{"formula": "Au2 Hf1 Pd1", "sg": "No. 59", "xc": "r2SCAN meta-GGA", "cell volume (Z = 2) [Å³]": 137.4}